Calculated properties

| Compound | Space group | Functional | Result |
|---|---|---|---|
| SrNiSn2Ge | I4mm | GGA-PBEsol | cell volume (10 atoms) 220.9 Å³ |
| AlNaS2 | P-3m1 | LDA | cell volume 69.00 Å³; number of formula units Z 1 |
| Sn2TlCs2Br7 | I4/mmm | r2SCAN+rVV10 | cell volume 949.9 Å³; number of atoms in the cell 24 |
| LiTa3 | Pm-3n | optB86b-vdW | cell volume 135.8 Å³; number of formula units Z 2 |
| Ti3Ni2PdGe3 | Amm2 | PET-OMat-S (machine-learned potential) | cell volume (Z = 2) 262.9 Å³ |
| titanium (Ti) | Cccm | HSE | cell volume (12 atoms) 206.1 Å³; volume per atom 17.18 Å³ |
| Ga5Al2As4P3 | R3m | r²SCAN | cell volume (hexagonal axes) 911.3 Å³; number of atoms in the cell 42 |
| BeAl2Ni3 | P-3m1 | GGA-PBE | cell volume (6 atoms) 67.03 Å³; volume per atom 11.17 Å³ |
| BeAg2SiO4 | I-4 | r²SCAN | cell volume 177.6 Å³; number of formula units Z 2; volume per atom 11.10 Å³ |
| lithium indium oxide (LiInO2) | R-3m | GGA-PBEsol | cell volume (hexagonal axes) 130.6 Å³; number of formula units Z 3 |
| Ti6P3Se4S2 | C2/m | BEEF-vdW | cell volume 589.5 Å³; number of formula units Z 2 |
| Cd2SSe | P4/mmm | PET-MAD-S 1.6 (machine-learned potential) | cell volume 86.29 Å³; number of formula units Z 1 |
| IrCa3N | Pnma | r²SCAN | cell volume (20 atoms) 412.6 Å³; volume per atom 20.63 Å³ |
| Ti3F6Br2Cl4 | C2/m | PBE+D3(BJ) | cell volume 708.4 Å³; number of atoms in the cell 30 |
| TiN | F-43m | SCAN+rVV10 | cell volume 95.75 Å³; number of formula units Z 4 |
| Ti2CSi | Imm2 | GGA-PBEsol | cell volume 95.98 Å³; number of atoms in the cell 8 |
| Ga3AlPAs2Sb | Cm | PET-OMat-S (machine-learned potential) | cell volume 392.0 Å³; number of formula units Z 2; volume per atom 24.50 Å³ |
| AlRhFeHf | F-43m | SCAN | cell volume 227.6 Å³; number of formula units Z 4; volume per atom 14.23 Å³ |
| BeMg2N2 | I4/mmm | r²SCAN | cell volume 141.0 Å³; number of formula units Z 2; volume per atom 14.10 Å³ |
| B11 AuTi | P4/nmm | vdW-DF3-opt1 | cell volume (4 atoms) 66.29 Å³ |
| Al4Ga2PNAs4 | Cm | GGA-PBEsol | cell volume 477.0 Å³; number of formula units Z 2 |
| RbCl2 | C2/m | GGA-PBEsol | cell volume 417.1 Å³; number of formula units Z 4 |
| V2CO | R-3m | MACE-MPA-0 (machine-learned potential) | cell volume (hexagonal axes, Z = 3) 129.3 Å³ |
| RbNaMg2As2 | P4mm | OFR2 | cell volume 158.1 Å³; number of formula units Z 1 |
| Hf2Co7 | Fmmm | r²SCAN | cell volume 461.2 Å³; number of atoms in the cell 36 |
| HgCd3Se4 | Pmc2_1 | GGA-PBEsol | cell volume 453.0 Å³; number of formula units Z 2 |
| SnIn3Na3O8 | R-3m | r²SCAN | cell volume (hexagonal axes) 593.5 Å³; number of formula units Z 3 |
| TlSeO2F | P2_1/m | r²SCAN | cell volume (Z = 2) 196.5 Å³ |
| CaSrNBr | P-3m1 | PET-OMat-S (machine-learned potential) | cell volume 183.1 Å³; number of formula units Z 2 |
| NiFe5 | Cmmm | GGA-PBE | cell volume 139.5 Å³; number of formula units Z 2 |
| ScAl6GaAs8 | P3m1 | r²SCAN | cell volume (Z = 1) 376.4 Å³; volume per atom 23.52 Å³ |
| cesium hexachlorozirconate (Cs2ZrCl6) | Fm-3m | GGA-PBE | cell volume 1250 Å³; number of formula units Z 4 |